With HSE06 hybrid DFT, we obtain for Sr4CaSnS6 (C2/m) a lowest photon energy hν with α ≥ 10 μm⁻¹ of 3.719 eV, a reflectance R at λ = 589 nm of 17.27 %, a RI at 589 nm of 2.422, an optical constant k at λ = 589 nm of 0.000, a RI at 193 nm of 1.668 and an optical constant k at λ = 193 nm of 1.271. Calculations on PtTl$_{2}$F$_{6}$ (#164) (uniaxial [1$\bar{1}$00] strain of +3%) with r2SCANh yield a lowest photon energy hν with α ≥ 10 μm⁻¹ of 3.767 eV, a reflectance R at λ = 589 nm of 10.06 %, a RI at 589 nm of 1.929, an optical constant k at λ = 589 nm of 0.000, a RI at 193 nm of 2.498 and an optical constant k at λ = 193 nm of 0.288. Calculations on Rb$_{2}$Pb$_{2}$AsBi (#156) with HSE06 hybrid DFT yield a lowest photon energy hν with α ≥ 10 μm⁻¹ of 1.283 eV, a reflectance R at λ = 589 nm of 34.52 %, a RI at 589 nm of 3.411, an optical constant k at λ = 589 nm of 1.175, a RI at 193 nm of 0.626 and an optical constant k at λ = 193 nm of 1.584. With r2SCAN meta-GGA, we obtain for ZnCu₂GeS₄ (Ama2, no. 40) (biaxially strained by -2% in the (001) plane) a lowest photon energy hν with α ≥ 10 μm⁻¹ of 1.795 eV, a reflectance R at λ = 589 nm of 27.36 %, a RI at 589 nm of 3.040, an optical constant k at λ = 589 nm of 0.646, a RI at 193 nm of 2.694 and an optical constant k at λ = 193 nm of 1.620. In experiments on unstrained ZnCu2GeS4 (phase not stated), the refractive index is 2.65 (at 886 nm, at photon energy 1.4 eV). With M08-HX, we obtain for CsKSe (P4/nmm) a lowest photon energy hν with α ≥ 10 μm⁻¹ of 5.080 eV, a reflectance R at λ = 589 nm of 8.503 %, a RI at 589 nm of 1.823, an optical constant k at λ = 589 nm of 0.000, a RI at 193 nm of 2.530 and an optical constant k at λ = 193 nm of 1.362. With r2SCAN+rVV10, we obtain for O1-nickel dioxide a lowest photon energy hν with α ≥ 10 μm⁻¹ of 1.702 eV, a reflectance R at λ = 589 nm of 47.20 %, a RI at 589 nm of 4.834, an optical constant k at λ = 589 nm of 1.608, a RI at 193 nm of 0.829 and an optical constant k at λ = 193 nm of 1.542. With mBJ, we obtain for SrBiO3 (P21/c) a lowest photon energy hν with α ≥ 10 μm⁻¹ of 1.570 eV, a reflectance R at λ = 589 nm of 16.09 %, a RI at 589 nm of 1.291, an optical constant k at λ = 589 nm of 0.952, a RI at 193 nm of 2.127 and an optical constant k at λ = 193 nm of 0.753. With r2SCAN meta-GGA, we obtain for BaMg$_{3}$Ge$_{8}$O$_{20}$ (#6) a lowest photon energy hν with α ≥ 10 μm⁻¹ of 4.818 eV, a reflectance R at λ = 589 nm of 10.29 %, a RI at 589 nm of 1.945, an optical constant k at λ = 589 nm of 0.000, a RI at 193 nm of 2.180 and an optical constant k at λ = 193 nm of 0.382. Calculations on Mg$_{2}$HgMnTe$_{4}$ (#156) with DFT (PBEsol) (remark: not the ground state) yield a lowest photon energy hν with α ≥ 10 μm⁻¹ of 2.020 eV, a reflectance R at λ = 589 nm of 30.35 %, a RI at 589 nm of 3.345, an optical constant k at λ = 589 nm of 0.576, a RI at 193 nm of 1.458 and an optical constant k at λ = 193 nm of 2.148. Calculations on InAlB2N4 (P3m1) with HSE03 yield a lowest photon energy hν with α ≥ 10 μm⁻¹ of 4.237 eV, a reflectance R at λ = 589 nm of 16.81 %, a RI at 589 nm of 2.372, an optical constant k at λ = 589 nm of 0.185, a RI at 193 nm of 2.634 and an optical constant k at λ = 193 nm of 0.607. With r2SCAN meta-GGA, we obtain for InAl$_{3}$As$_{3}$P (#38) (+1.5% shear deformation between [100] and [001]) a lowest photon energy hν with α ≥ 10 μm⁻¹ of 2.844 eV, a reflectance R at λ = 589 nm of 29.89 %, a RI at 589 nm of 3.411, an optical constant k at λ = 589 nm of 0.058, a RI at 193 nm of 1.456 and an optical constant k at λ = 193 nm of 2.653. With r2SCAN meta-GGA, we obtain for wolframite-type nickel molybdate a lowest photon energy hν with α ≥ 10 μm⁻¹ of 2.374 eV, a reflectance R at λ = 589 nm of 28.83 %, a RI at 589 nm of 3.299, an optical constant k at λ = 589 nm of 0.243, a RI at 193 nm of 1.937 and an optical constant k at λ = 193 nm of 1.280.